Q: What does PBEsol give for γ-TeO2 (P212121)?
A: The unit-cell volume is 181.6 Å³ and the number of atoms in the cell is 12.

Q: What does PET-MAD-S 1.6 (machine-learned potential) give for Ga4BAs4Sb (R3m)?
A: The cell volume (hexagonal axes) is 661.0 Å³ and the number of atoms in the cell is 30.

Q: What does PBEsol give for YAgSe2 (P2_12_12_1)?
A: The conventional cell volume is 379.2 Å³ and the number of formula units Z is 4.

Q: What does PBEsol give for Mg4LaIr2 (P4_2/mnm)?
A: The cell volume (Z = 2) is 281.0 Å³.